Al2MnSi (P63/mmc, no. 194) by SevenNet-l3i5 (machine-learned potential) → lowest zone-center optical phonon frequency (negative if imaginary) 112.8 1/cm
Mo8Ta3 (C2/m, no. 12) by DFT (r2SCAN) → spectral reflectance R(λ) at 450 nm 58 %, spectral reflectance R(λ) at 550 nm 57 %, spectral reflectance R(λ) at 633 nm 60 %, spectral reflectance R(λ) at 650 nm 61 %
La2Rh4ScSn3 (P-4m2, no. 115) by DFT (r2SCAN) → shortest Rh–Sn distance 2.62 Å, shortest Sc–Rh distance 2.70 Å, shortest La–Sn distance 3.37 Å
La2MgPd2 (P4/mbm, no. 127) by DFT (r2SCAN) (remark: metallic, and in good metals electrons carry most of the heat) → bulk/shear modulus ratio 2.89, P-wave velocity V_P 3.74 km/s, sound velocity v_T (shear mode) 1.82 km/s, average sound velocity 2.05 km/s, characteristic Debye temperature Θ 208 K, minimum lattice contribution to the thermal conductivity 0.48 W/m-K